Computed values

Formula & Space group & Functional & DOS at E$_F$ [per eV per atom] \\
\hline
GeTe$_2$ & C2/c & r²SCAN+rVV10 & 0.083 \\